## rhombohedral HgZnSeS in R3m
derived from AMSET without the carriers' screening of phonons (r2SCAN's bands fitted to HSE06's, with spin-orbit coupling), and from the phonons' Boltzmann equation (r2SCAN+rVV10) results
peak figure of merit with holes at 600 K for the lattice scaled from 300 K: 0.615

## tetragonal CuIn5Te8 in P-42m
derived from AMSET without the carriers' screening of phonons (r2SCAN's bands fitted to HSE06's, with spin-orbit coupling), and from the phonons' Boltzmann equation (r2SCAN+rVV10) results
peak figure of merit with holes at 600 K for the lattice scaled from 300 K: 0.273

## ZnInON in Pca21
derived from AMSET without the carriers' screening of phonons (r2SCAN's bands fitted to HSE06's, with spin-orbit coupling), and from the phonons' Boltzmann equation (r2SCAN) results
peak figure of merit with holes at 600 K for the lattice scaled from 300 K: 0.040